r2SCAN+rVV10 run on BiSn2Te3 (Immm) finished: theoretical VBM–CBM gap = 0.0 eV
r2SCAN run on Pd8Zn intermetallic (I4/mmm) finished: bare intraband plasma frequency ħω_p = 5.88 eV, minimum unscreened ħω_p over polarizations = 5.74 eV, energy of the lowest plasmon mode = 7.60 eV, negative of the ratio of the real to the imaginary part of the permittivity at 633 nm = 0.78, α_s (opaque sample) = 27 %, T_lum (film thickness 10 nm) = 24 %
r2SCAN+U run on CoGe(BO3)2 (R-3) finished: 300 K effective density of valence-band states N_V = 2.2e+21 per cm³, separation of the two highest valence bands in the VBM spin channel = 0.00 eV, energy spacing ΔE between the α- and β-spin valence-band tops = 0.15 eV
r2SCAN with HSE06's shift run on non-crystalline Sb0.3P0.08Te0.62 (remark: a learned potential made the glass; this method failed a lab check: Tauc gap, between like materials) finished: theoretical E_Tauc = 0.464 eV